First-principles data

Compound  Space group  Method  Magnetic moment [μ_B/atom]
monoclinic MnTaO4  P2/c, No. 13  DFT-PBE  0.00